With r²SCAN with spin–orbit coupling, we obtain for electron transport in NaBeSb (P6₃/mmc) (remark: The undoped crystal's own electrons and holes change the coefficient by 10 μV/K or more up to 10¹⁸ per cm³ at 900 K, and the second set's often at heavier doping and lower temperature too. Those values hang on the gap, and on giving electrons and holes the same relaxation time. r2SCAN usually makes a gap too narrow. HSE06 gives these bands a gap of 1.27 eV) a peak thermoelectric power factor per relaxation time at 600 K of 80 ×10¹⁰ W/(m K² s) and a peak thermoelectric power factor per relaxation time at 900 K of 120 ×10¹⁰ W/(m K² s).
Calculations on p-type transport in Ba₅BiSbO₂ (P4/mmm) with r²SCAN with spin–orbit coupling (remark: The undoped crystal's own electrons and holes change the coefficient by 10 μV/K or more up to 10¹⁸ per cm³ at 600 K and up to 10¹⁹ at 900 K, and the second set's often at heavier doping and lower temperature too. Those values, of which some even have their sign reversed, hang on the gap, and on giving electrons and holes the same relaxation time. r2SCAN usually makes a gap too narrow. HSE06 gives these bands a gap of 0.52 eV) yield a peak thermoelectric power factor per relaxation time at 300 K of 3.2 ×10¹⁰ W/(m K² s), a peak thermoelectric power factor per relaxation time at 600 K of 11 ×10¹⁰ W/(m K² s) and a peak thermoelectric power factor per relaxation time at 900 K of 18 ×10¹⁰ W/(m K² s).
Calculations on electron transport in C₅H₅N₂NaO₄ (P1̄) with HSE06 with spin–orbit coupling (remark: The electrons are so heavy that they may hop rather than move in bands, which the calculation assumes) yield a peak thermoelectric power factor per relaxation time at 300 K of 6.7 ×10¹⁰ W/(m K² s), a peak thermoelectric power factor per relaxation time at 600 K of 10 ×10¹⁰ W/(m K² s) and a peak thermoelectric power factor per relaxation time at 900 K of 11 ×10¹⁰ W/(m K² s).
Calculations on electron transport in C₆H₁₈O₈P₂Zn (C2/c) with r²SCAN with spin–orbit coupling yield a peak thermoelectric power factor per relaxation time at 300 K of 6.0 ×10¹⁰ W/(m K² s), a peak thermoelectric power factor per relaxation time at 600 K of 12 ×10¹⁰ W/(m K² s) and a peak thermoelectric power factor per relaxation time at 900 K of 16 ×10¹⁰ W/(m K² s).